Computed values

Within MS2, NaSc(SeO₃)₂ (space group Pnma, orthorhombic) is found to have a formation energy of -1.79 eV per atom.